DFT results

We ran DFT (LDA) on Hf3N (space group P6322) and found that its unit-cell volume (8 atoms) is 132.4 Å³. When Al$_{5}$InWO$_{12}$ (space group P1, #1) is calculated with PET-OMat-S (machine-learned potential), the unit cell volume (19 atoms) is 189.6 Å³. When Ag$_{3}$Fe (space group Fm$\bar{3}$m, #225) is calculated with AM05, the conventional cell volume is 250.0 Å³, the number of atoms in the cell is 16 and the volume per atom is 15.62 Å³. When rocksalt LiBr (space group Fm$\bar{3}$m, #225) is calculated with PET-OMat-S (machine-learned potential), the unit-cell volume (8 atoms) is 167.1 Å³. We ran DFT-PBE on InBN$_{2}$ (space group P3m1, #156) and found that its cell volume is 42.95 Å³ and its number of formula units Z is 1. We ran LAK on CsCdInTe$_{3}$ (space group C2/c, #15) and found that its unit cell volume is 4153 Å³, its number of atoms in the cell is 96 and its volume per atom is 43.26 Å³. When vacancy-ordered double perovskite Rb$_{2}$PtBr$_{6}$ is calculated with DFT-PBE, the unit cell volume (Z = 4) is 1242 Å³. We ran SevenNet-l3i5 (machine-learned potential) on Li4SrCS (space group P-6m2) and found that its volume of the unit cell (7 atoms) is 125.1 Å³ and its volume per atom is 17.87 Å³. When Ba$_{3}$PbO$_{5}$ (space group P$\bar{4}$3m, #215) is calculated with DFT-r2SCAN, the conventional cell volume is 192.1 Å³ and the number of formula units Z is 1. When Ti$_{2}$Si$_{3}$ (space group Immm, #71) is calculated with DFT-r2SCAN, the unit-cell volume (Z = 2) is 147.0 Å³ and the volume per atom is 14.70 Å³. When chalcopyrite BeSnAs$_{2}$ is calculated with DFT-r2SCAN, the cell volume is 355.8 Å³ and the number of formula units Z is 4. When CaMg$_{4}$Ga$_{2}$ (space group Cmmm, #65) is calculated with DFT-r2SCAN, the cell volume is 317.8 Å³ and the number of atoms in the cell is 14. We ran r2SCAN+U on Zn$_{3}$Fe$_{3}$O$_{8}$ (space group C2/m, #12) and found that its unit cell volume is 299.3 Å³ and its number of atoms in the cell is 28. When Ta$_{4}$ZnGe (space group P4/mcc, #124) is calculated with DFT-r2SCAN, the unit-cell volume (Z = 2) is 199.1 Å³. When WSe$_{5}$ (space group P1, #1) is calculated with r2SCAN+rVV10, the conventional cell volume (Z = 12) is 1732 Å³ and the volume per atom is 24.06 Å³. We ran DFT-PBEsol on HfZr$_{2}$N$_{3}$ (space group I4/mmm, #139) and found that its volume of the unit cell (12 atoms) is 140.0 Å³.